When tetragonal Al2InN4Y (I-4) is calculated with DFT (PBEsol), the unit cell volume (Z = 2) is 210.6 Å³. When monoclinic Mo2S3Se (Cm) is calculated with MACE-MPA-0+D3(BJ) (machine-learned potential), the unit cell volume is 438.7 Å³ and the number of formula units Z is 4.